1. half-Heusler RuVSb in F-43m: r2SCAN vibrational free energy (50 K) 35 meV/atom, vibrational free energy (100 K) 32 meV/atom, vibrational free energy (200 K) 17 meV/atom, vibrational free energy (298 K) -10 meV/atom, vibrational free energy (600 K) -132 meV/atom, vibrational free energy (1000 K) -354 meV/atom